Calculated properties

Crystal  Symmetry  Case  measured  Theory  Remark  Computed bandgap energy [eV]
triclinic Al1 Ga1 Mg1 Se3 Te1  P1, #1  -  -  DFT-HSE06  -  2.85
tetragonal Al1 B1 P2  P-4m2, #115  -1.5% uniaxial deformation along [110]  -  PBEsol+D3  -  0.48
AgInSnSe4  Imma  -  AgInSnSe4 (tetragonal): band gap 0.94 eV  optB88-vdW  -  0.00
LuYMgSnO6  P21  -  -  an optimally tuned hybrid with spin-orbit coupling  -  6.69
rhombohedral Al3 N1 O3  R-3m, #166  -  -  an optimally tuned hybrid  -  7.25
cristobalite-type BPO4  I-4  -  -  DFT-HSE06  -  9.48
Ca2MnIr3Ge4  P-4m2  -  -  DFT-r2SCAN  -  0.00
tetragonal Ge2 La1 Mg1 Rh1  I-4m2, #119  -  -  DFT-HSE06  -  0.00
triclinic La1 Na1 O8 S2  P-1, #2  -  -  DFT-r2SCAN  -  5.14
orthorhombic B10 La2 Ru1  Pbam, #55  -  -  DFT-r2SCAN  -  0.00
orthorhombic Ag1 Cs1 Np1 S3  Cmcm, #63  (001)-plane biaxial strain: +1.2%  -  DFT-HSE06  doubtful  1.94
MgPb3Hg2Te6  C2  -  -  r2SCAN0  -  1.84